Calculated properties

Al2SbP [P-4m2] | r2SCAN and r2SCAN+rVV10 | optical permittivity ε_opt 8.91 | ionic dielectric constant ε_ion 1.85 | refractive index (RI) 2.99 | birefringence magnitude 0.047 | below-bandgap Fresnel reflectance 0.248 | electronic contribution to the polarizability 17.0 Å³ per formula unit